Computed values

ordered Hf₀.₇₅Zr₀.₂₅C (Pm-3m, #221)
functional: DFT-LDA
remark: doubtful: it includes the strain energy of another functional's geometry
energy of mixing ΔE_mix (reference states: ZrC and HfC, both in space group Fm-3m): 4.141 meV/atom